DFT results

Calculations on HfRhSn (space group P6̄2c, hexagonal) with r2SCAN meta-GGA yield a density of 11.88 g/cm³, a cohesive energy of 5.79 eV/atom and a states at Fermi level of 0.38 per eV per atom.
With DFT-LDA, we obtain for Hf₂TiC₃ (space group P3̄m1, trigonal) a density of states within about 0.2 eV of the Fermi level of 0.148 states/eV per atom.
With HSE06 hybrid DFT, we obtain for Tl₂HgSiS₄ (space group I4̄2m, tetragonal) a magnetic moment of 0.0 μB/atom.
Calculations on Ti₄Ta₂Ni₇ (space group R3̄m, rhombohedral) with r2SCAN meta-GGA yield a density of 9.35 g/cm³, an energy above competing phases of 43 meV/atom, a cohesive energy of 5.51 eV/atom and a states at Fermi level of 0.97 per eV per atom.